Mg6SeS2Te3 (space group P31m) by r2SCAN meta-GGA → unit cell volume 340.7 Å³, number of formula units Z 1
HfSi2O6 (space group C2/c) by r2SCAN meta-GGA → unit cell volume 942.5 Å³, number of atoms in the cell 72
NbRh (space group Pmma) by r2SCAN meta-GGA → unit cell volume (4 atoms) 62.88 Å³, volume per atom 15.72 Å³
rocksalt PbSe by HSE06 hybrid DFT → unit cell volume 235.1 Å³, number of atoms in the cell 8
BaVAsO6 (space group P-31c) by PET-MAD-S 1.6+D3(BJ) (machine-learned potential) → unit cell volume (Z = 2) 245.0 Å³
NaScSe2O6 (space group Pnma) by DFT (PBEsol) → unit cell volume (Z = 4) 569.7 Å³
HfZrC (space group Pmn2_1) by HSE06 hybrid DFT → unit cell volume 100.2 Å³, number of formula units Z 2
Sr3InPO3 (space group P6_3/mmc) by r2SCAN meta-GGA → unit cell volume 389.7 Å³, number of atoms in the cell 16
In3AlN4 (space group Pc) by r2SCAN meta-GGA → unit cell volume 226.3 Å³, number of formula units Z 2
Cd2SeTe (space group R3m) by r2SCAN meta-GGA → unit cell volume (hexagonal axes) 384.9 Å³, number of formula units Z 3, volume per atom 32.07 Å³
BiScO3 (space group R3c) by optB86b-vdW → unit cell volume (hexagonal axes, 30 atoms) 409.3 Å³
Zr2Fe2Cu (space group C2/c) by r²SCAN+rVV10 → unit cell volume 305.2 Å³, number of formula units Z 4